DFT results

## hexagonal CrRh2 (space group P6_3/mmc, no. 194)
r²SCAN results
DOS at the Fermi level: 0.73 per eV per atom

## PdGa2 (space group Fm-3m)
r²SCAN results
Drude plasma frequency: 8.73 eV
root-mean-square Fermi velocity: 12.0 ×10⁵ m/s
product of electrical resistivity ρ and carrier mean free path λ: 7.87 ×10⁻¹⁶ Ω m²

## orthorhombic SrZnIn3 (space group Cmcm, no. 63)
r²SCAN results
remark: metallic, and in good metals electrons carry most of the heat
Pugh's ratio B/G: 1.74
v_l: 3.60 km s⁻¹
shear sound velocity: 2.06 km s⁻¹
Debye velocity: 2.28 km s⁻¹
Debye temperature (Θ_D): 230 K
lower limit of lattice thermal conductivity: 0.49 W/(m K)

## orthorhombic Pd5Sb (space group Cmmm, no. 65)
r²SCAN results
⟨V_Bader⟩(Pd): 15.6 Å^3
⟨V_Bader⟩(Sb): 16.5 Å^3

## KHI2 (space group I4/mcm)
PBEsol+D3(BJ) results
θ_D from the mean sound velocity: 143.2 K

## tetragonal Sr2LaAgF8 (space group I4/mmm, no. 139)
Boltzmann equation in r2SCAN results
ratio of coherence conductivity κ_c to total lattice thermal conductivity κ_L at room temperature (BTE with the r2SCAN functional): 16.00 %
lattice thermal conductivity anisotropy ratio κ_max/κ_min at room temperature (BTE, r2SCAN): 1.05
lattice thermal conductivity along the least conductive direction at room temperature (BTE, r2SCAN): 2.43 W/(m K)
average relative linewidth ⟨Γ/ω⟩ at room temperature from the r2SCAN phonon Boltzmann equation: 4.90 %
directionally averaged lattice contribution to the thermal conductivity at room temperature (DFT, r2SCAN): 2.47 W/(m K)

## Zn2TeSe (space group I-42d)
r2SCAN with spin–orbit coupling results
intrinsic σ/τ along the a axis at 900 K: 0.00017 ×10¹⁸ per Ω m s
σ_cc/τ at zero doping and T = 900 K: 0.00017 ×10¹⁸ per Ω m s

## monoclinic Sr2P6O17 (space group P2_1, no. 4)
r²SCAN results
B_0: 31 GPa

## monoclinic PbU4O12 (space group C2/m, no. 12)
r2SCAN+U results
energy above the hull (EAH): 47 meV per atom
ρ_calc: 7.63 g/cm³

## tetragonal Ti2Pt2AlSb (space group I-42d, no. 122), temperature: 600 K
r²SCAN results
phonon frequency below which 50% of the heat is carried: 51 cm-1
phonon frequency below which 90% of the heat is carried: 105 cm-1

## tetragonal La2YAg5 (space group I4/mmm, no. 139)
r²SCAN results
volume-normalised absorption cross-section of a small spherical particle in water over 400–700 nm: 27 μm²/μm³
volume-normalised absorption cross-section of a small spherical particle in water over 700–1350 nm: 6.1 μm²/μm³

## NaGaMo2O8 (space group C2/c)
r²SCAN results
average Bader charge of Na: 0.91 e
average Bader charge of Ga: 2.10 e
average Bader charge of Mo: 2.75 e
average Bader charge of O: -1.06 e